Computed values

Calculations on NbSn3S2Se3 (space group P3m1, trigonal) with r2SCAN+rVV10 yield a density ρ of 5.650 g/cm3, an average nearest-neighbor distance of 2.612 Å, a cell length a of 3.638 Å, a length of lattice vector c of 19.23 Å and a mean distance d_avg of the 3 nearest atoms from the Nb site of 2.563 Å.